Calculated properties

Fr2Ag2ZrTe4 in C222
functional: r²SCAN+rVV10
electron band mass: 0.66 mₑ

C13H8AgF3N2O3S2 in P-1
functional: r²SCAN+rVV10
electron band mass: 29.00 mₑ

IrAsTe in Pmn2_1
functional: DFT (r2SCAN)
remark: doubtful: the gap is so narrow that the bands may be inverted
electron band mass: 0.39 mₑ

AgInGa4Te3SSe4 in Cm
functional: DFT (r2SCAN)
electron band mass: 0.15 mₑ

SrCaMgAsBi in Cmc2_1
functional: DFT (r2SCAN)
remark: doubtful
electron band mass: 0.33 mₑ

LuAgSe2 in P-42_1m
functional: DFT (r2SCAN)
electron band mass: 0.55 mₑ

Zn2OCl2 in Fddd, +1% uniaxial strain parallel to [001]
functional: hybrid DFT (HSE06)
electron band mass: 0.32 mₑ

SiO2 in P-1
functional: DFT (r2SCAN)
electron band mass: 0.67 mₑ
experimental value: SiO2 (amorphous): electron mass = 0.5 m_e (film, tunnelling effective mass, thermally grown thin oxide, Fowler-Nordheim tunnelling)

Na2TlPSe4 in I-42m
functional: optPBE-vdW
electron band mass: 3.51 mₑ

LaZr2NbO8 in I-4
functional: DFT (r2SCAN)
electron band mass: 2.52 mₑ

Rb2K3IO6 in C2/m
functional: DFT (r2SCAN)
electron band mass: 0.51 mₑ

C13H10N4O5 in C2, +3% biaxial strain parallel to (010)
functional: r²SCAN+D3(BJ)
electron band mass: 4.20 mₑ